DFT results

C14 Zn2Ti, transition: Curie | r2SCAN linear response | mean-field Curie temperature from linear-response theory: 719 K | Weiss temperature from linear-response exchange parameters: 719 K | magnon band width W_mag (linear-response method): 540 meV